Calculated properties

- SrAl2S4 [Cccm]: an estimate of Eu²⁺'s light (r2SCAN+U ΔSCF and a learned potential's force constants, scaled to measurement) estimated energy of Eu²⁺'s 5d-4f emission 2.70 eV